PBEsol run on Al1 Fe6 Ga1 in P4/mmm finished: unit-cell volume = 93.22 Å³, number of atoms in the cell = 8
WC run on CaYCuZn in F-43m finished: unit-cell volume (Z = 4) = 335.8 Å³
r2SCAN+rVV10 run on Cu1 Mn5 Te8 in F-43m finished: cell volume (56 atoms) = 1488 Å³, volume per atom = 26.58 Å³
PBEsol run on Au1 Cu4 In3 in P3m1 finished: conventional cell volume (Z = 1) = 134.3 Å³
optB88-vdW run on MgZn4SSe4 in I-4m2 finished: volume of the unit cell = 466.8 Å³, number of atoms in the cell = 20
PET-OMAD-S (machine-learned potential) run on Ir5 Mo4 V1 in P4/mmm finished: unit-cell volume = 143.1 Å³, number of atoms in the cell = 10, volume per atom = 14.31 Å³
HSE06 run on Ni36 O40 V1 Zn3 in P-1 finished: volume of the conventional unit cell (80 atoms) = 734.4 Å³, volume per atom = 9.180 Å³
PBEsol run on ScAgOSe in P4/nmm finished: volume of the unit cell (Z = 2) = 129.1 Å³
LDA run on Cu1 I2 Na1 in R-3m finished: cell volume V (hexagonal axes, 12 atoms) = 307.5 Å³
r2SCAN run on Rh2 Sn1 V1 in I4/mmm finished: volume of the unit cell (8 atoms) = 121.8 Å³, volume per atom = 15.23 Å³
PBEsol run on MgCo6Ge6 in P6/mmm finished: volume of the conventional unit cell (Z = 1) = 164.6 Å³
r2SCAN run on Cs2 F6 Mo1 Tl1 in Fm-3m finished: unit-cell volume = 831.2 Å³, number of formula units Z = 4
PET-OMat-S (machine-learned potential) run on MnNiS2O8 in P-3m1 finished: cell volume V (12 atoms) = 143.2 Å³
PBE run on Bi2 Ga1 Tl1 in P3m1 finished: unit-cell volume (4 atoms) = 152.3 Å³
r2SCAN run on SrCaTiGeO6 in R3 finished: unit-cell volume (hexagonal axes, Z = 3) = 333.9 Å³
BLYP run on C2 Co1 Lu1 in Amm2 finished: conventional cell volume (Z = 2) = 95.76 Å³